Computed values

orthorhombic Sc₂CoCuSn₂ (space group Pmc2₁) by DFT (LDA) → unit cell volume (12 atoms) 206.5 Å³, volume per atom 17.21 Å³